Sc₃YO₆ (R3̄) | PBEsol | volume of the unit cell (hexagonal axes, Z = 3): 388.7 Å³
KSe₄S₄ (I4̄) | HSE06 | unit cell volume: 612.1 Å³ | number of atoms in the cell: 18